Computed values

crystal & space group & system & functional & V/N [Å³ per atom] \\
\hline
AsGa$_3$InPSb$_2$ & #25 & uniaxial [001] strain of -1% & r²SCAN+D3(BJ)-ATM & 26.0 \\